Formula	Symmetry	Case	Method	Remark	Result	experimental value
Ni9PtGe2	P4/mmm, tetragonal	-	r²SCAN	-	E_hull 43 meV per atom; atomization energy per atom 4.76 eV per atom; DOS at E_F 1.13 per eV per atom; bare electronic specific heat coefficient γ 31.9 mJ/(mol K²); crystal density 10.6 g/cm^3; ΔH_f (incl. SOC) -0.151 eV per atom	-
PtAu6Zn	I4/mmm, tetragonal	-	r²SCAN	-	E_hull 66 meV per atom; atomization energy per atom 3.55 eV per atom; DOS at E_F 0.32 per eV per atom; bare electronic specific heat coefficient γ 6.00 mJ/(mol K²); crystal density 17.8 g/cm^3; ΔH_f (incl. SOC) -0.091 eV per atom	-
Rh4Ni2Pd3	Immm, orthorhombic	-	PBEsol+DMFT	-	Sommerfeld coefficient γ 70.164 mJ/(mol K²)	-
indium fluoride (InF3)	R-3c, rhombohedral	-	r²SCAN	-	phonon contribution to the entropy (T = 50 K) 10.8 J/(mol K); phonon contribution to the entropy (T = 100 K) 33.6 J/(mol K); phonon contribution to the entropy (T = 200 K) 75.2 J/(mol K); phonon contribution to the entropy (T = 298 K) 106.8 J/(mol K); phonon contribution to the entropy (T = 600 K) 170.4 J/(mol K); phonon contribution to the entropy (T = 1000 K) 220.0 J/(mol K)	standard entropy 110 J/(mol K) (298 K)
Sb17Ge15Te47S21 glass	-	-	r²SCAN+rVV10	a learned potential made the glass	vibrational entropy at 300 K 5.32 k_B per atom; ZPE 24.5 meV per atom	-
YRhGaAl4	P4/mmm, tetragonal	-	r²SCAN	-	E_hull 43 meV per atom; atomization energy per atom 4.50 eV per atom; DOS at E_F 0.25 per eV per atom; bare electronic specific heat coefficient γ 4.06 mJ/(mol K²); crystal density 4.90 g/cm^3	-
NbV2S6	R-3, rhombohedral	-	PBEsol+DMFT	-	Sommerfeld coefficient γ 31.941 mJ/(mol K²)	-
SrPd5Ag7	Imm2, orthorhombic	-	r²SCAN	-	E_hull 23 meV per atom; atomization energy per atom 3.45 eV per atom; DOS at E_F 0.32 per eV per atom; bare electronic specific heat coefficient γ 10.0 mJ/(mol K²); crystal density 9.71 g/cm^3	-
Co3Al	Cmcm, orthorhombic	-	r²SCAN	-	E_hull 37 meV per atom; atomization energy per atom 4.67 eV per atom; DOS at E_F 0.68 per eV per atom; bare electronic specific heat coefficient γ 6.40 mJ/(mol K²); crystal density 7.44 g/cm^3	-
Y3Co2	Pnnm, orthorhombic	-	r²SCAN	-	E_hull 51 meV per atom; atomization energy per atom 4.40 eV per atom; DOS at E_F 0.65 per eV per atom; bare electronic specific heat coefficient γ 7.60 mJ/(mol K²); crystal density 5.50 g/cm^3	density 5.58 g/cm³ (single crystal, X-ray density, X-ray diffraction)
Cu3Au5	P4/mmm, tetragonal	-	r²SCAN	-	E_hull 0.0 meV per atom; atomization energy per atom 3.65 eV per atom; DOS at E_F 0.28 per eV per atom; bare electronic specific heat coefficient γ 5.36 mJ/(mol K²); crystal density 15.94 g/cm^3; ΔH_f (incl. SOC) -0.057 eV per atom	-
La2CoCu3Ge4	P-4m2	-	r²SCAN	-	E_hull 42 meV per atom; atomization energy per atom 4.52 eV per atom; DOS at E_F 0.39 per eV per atom; bare electronic specific heat coefficient γ 9.3 mJ/(mol K²); crystal density 7.54 g/cm^3	-
Cr3N2	R-3m	-2.4% uniaxial strain along [1-100], other dimensions held	PBEsol+DMFT	-	Sommerfeld coefficient γ 12.245 mJ/(mol K²)	-
Ti4PdZn	P4/mmm, tetragonal	-	r²SCAN	-	E_hull 0.0 meV per atom; atomization energy per atom 4.37 eV per atom; DOS at E_F 0.70 per eV per atom; bare electronic specific heat coefficient γ 9.96 mJ/(mol K²); crystal density 6.29 g/cm^3	-
LiCoPd2	P-6m2, hexagonal	-	PBEsol, harmonic	-	ratio of upper to lower edge frequency of the lowest phonon band gap (PBEsol, 1 if no gap) 1; phonon zero-point energy (ZPE) with the PBEsol functional 36.9 meV per atom; PBEsol vibrational entropy S_vib at 298 K 125.2 J/(mol K)	-
HfAuNiZn	F-43m, cubic	-	PBEsol+DMFT	-	Sommerfeld coefficient γ 6.604 mJ/(mol K²)	-